First-principles data

Within r2SCAN with HSE06 band edges, Hf-site Nb (Nb(Hf)) in Cu2HfTe2Se (C2/m, monoclinic) is found to have a (1+/0) thermodynamic transition level above the valence band edge of 0.24 eV, a donor ionization energy (1+/0) of 0.65 eV, an acceptor ionization energy (0/1-) of 0.84 eV and a (0/1-) thermodynamic transition level below the conduction band edge of 0.05 eV.

Within r2SCAN+U, Lu2Cu(SO4)2(TeO3)2 (P-1, triclinic) is found to have an electron occupation of the 2p subshell per oxygen atom of 4.9 and a VBM-referenced center of mass of the occupied O 2p partial DOS of -2.83 eV.

Within DFT-r2SCAN, silicon dissolved at low concentration in Hf5Te4 (I4/m, tetragonal) (remark: it replaces Te; with a chemical potential of -1.36 eV for the replaced atom) is found to have a dissolution energy from the elemental solute of -0.38 eV.

Within r2SCAN with spin–orbit coupling, positive charge carriers (holes) in Ti(AsO4)F (C2/c, monoclinic) is found to have a maximum PF/τ at 300 K of 7.3 ×10¹⁰ W/(m K² s), a maximum PF/τ at 600 K of 16 ×10¹⁰ W/(m K² s) and a maximum PF/τ at 900 K of 22 ×10¹⁰ W/(m K² s).

SrLaAl3O7 (Cmm2, orthorhombic) (at a temperature of 600 K) was studied in DFT-r2SCAN, where its κ_L,a equals 2.0 W/m·K, its κ_L along b equals 2.2 W/m·K and its lattice thermal conductivity along [001] equals 1.7 W/m·K.

Within DFT-r2SCAN, NbFe2Pt9 (P4/mmm) is found to have a net magnetization of 0.00 μB per atom.

Within r2SCAN+U, Ca(VO)2(PO4)2 (Fdd2, orthorhombic) is found to have an energy above the convex hull of 0.0 meV atom⁻¹ and a calculated density of 3.63 g cm⁻³.

Within DFT-r2SCAN, Y4ZnSe2S (P2/m, monoclinic) is found to have an absorption cross section per particle volume (C_abs/V) for a small sphere immersed in water, 400 to 700 nm of 28 μm²/μm³ and an absorption cross section per particle volume (C_abs/V) for a small sphere immersed in water, 700 to 1350 nm of 9.1 μm²/μm³.

Rb3PO4 (trirubidium phosphate) (Pnma, orthorhombic) was studied in r2SCAN with spin–orbit coupling, where its spin splitting of the valence band equals 0.00 meV, its spin-splitting coefficient α_VB equals 0.00 eV Å, its spin-splitting energy ΔE (CB) equals 0.00 meV and its conduction-band spin-splitting coefficient α equals 0.00 eV Å.

Zr3MoAl8 (R3m, rhombohedral) was studied in DFT-r2SCAN, where its mean atomic volume equals 16.8 Å^3/atom.

TaNb2WCo8 (P3m1, trigonal) was studied in MACE-MPA-0 (machine-learned potential), where its B_0 equals 224 GPa.

Within DFT-HSE06, MnInSn2S5 (P21, monoclinic) is found to have a theoretical minimum direct band gap of 0.66 eV and a theoretical E_g^SOC of 0.58 eV.

Within DFT-HSE06, Ca8Mn6Ti2O23 (Pmm2, orthorhombic) is found to have a theoretical band gap of 0.00 eV.

Within rigid-ion Morse (force field), Ba2GeO4 (barium orthogermanate) (I4/mmm, tetragonal) (+1% [001] uniaxial strain) is found to have an E_strained − E_unstrained of 0.643 meV atom⁻¹ and a uniaxial stress σ (positive in tension) of 1.396 GPa.

Within r2SCAN+rVV10 with HSE06 band edges, I-42d ZnSnSb2(100) on P-4m2 InGaSb2(001) [zincblende (100)], fit 3 (remark: not checked against measurements) is found to have a valence band offset ΔE_v (positive if lower in InGaSb2) of 0.02 eV and a conduction band offset ΔE_c (positive if lower in InGaSb2) of 0.27 eV.

Within DFT-r2SCAN, Mn2Al3 (I4/mmm) is found to have a formation energy from the elements of -0.26 eV per atom. When Mn2Al3 (phase not stated) is measured, the formation enthalpy is -15.3 kcal/mol (298 K).

ScVO3 (R-3, rhombohedral) was studied in DFT-HSE06, where its theoretical minimum direct band gap equals 2.80 eV.

Ba2Ag6InAl (C2/m, monoclinic) was studied in DFT-r2SCAN, where its ρ × λ (worst axis) equals 29.7 ×10⁻¹⁶ Ω m².

Within r2SCAN+U, CoMn3O8 (P63mc, hexagonal) is found to have a m_e* (∥ ab) of 9.5 m_e and an effective mass of electrons along the crystallographic c axis of 3.5 m_e.

Within DFT-r2SCAN, NdMnSi2 (Cmcm, orthorhombic) is found to have a PDOS(E_F) of neodymium 5d orbitals per eV per atom of Nd of 0.30, a PDOS(E_F) of manganese 3d orbitals per eV per atom of Mn of 0.50 and a PDOS(E_F) of silicon 3p orbitals per eV per atom of Si of 0.12.

Within DFT-r2SCAN, the LaAu3F12 (10-14) surface (R-3c, rhombohedral) (outermost layer F (out of AuF2), subsurface F, AuF (out of AuF2) and F) is found to have a position of filled surface states above the valence band edge of 0.36 eV, an unoccupied surface-state position below the conduction band edge of 0.22 eV and a directionally averaged tensile surface stress of 0.3 N/m.

Within DFT-r2SCAN, α-cuprous aluminum chloride is found to have a splitting of the top two valence bands of 0.00 eV.

Within DFT-r2SCAN, NaLi3Np2S6 (C2/m) is found to have an electron m* at 21° relative to [101] of 16 m_e and a m_e* along b of 29 m_e.

Within r2SCAN with spin–orbit coupling, FeGeS (P21/c, monoclinic) (remark: The undoped crystal's own electrons and holes change the coefficient by 10 μV/K or more up to 10¹⁹ per cm³ at 600 K and up to 10²⁰ at 900 K, and the second set's often at heavier doping and lower temperature too. Those values, of which some even have their sign reversed, hang on the gap, and on giving electrons and holes the same relaxation time. r2SCAN usually makes a gap too narrow) is found to have an undoped electrical conductivity over relaxation time along the best-conducting direction at 300 K of 0.00031 ×10¹⁸ per Ω m s, an undoped electrical conductivity over relaxation time along the best-conducting direction at 600 K of 0.12 ×10¹⁸ per Ω m s, an undoped electrical conductivity over relaxation time along the best-conducting direction at 900 K of 1.1 ×10¹⁸ per Ω m s, a second-largest eigenvalue of the σ/τ tensor at zero doping and 300 K of 0.00026 ×10¹⁸ per Ω m s, a second-largest eigenvalue of the σ/τ tensor at zero doping and 600 K of 0.12 ×10¹⁸ per Ω m s and a second-largest eigenvalue of the σ/τ tensor at zero doping and 900 K of 1.0 ×10¹⁸ per Ω m s.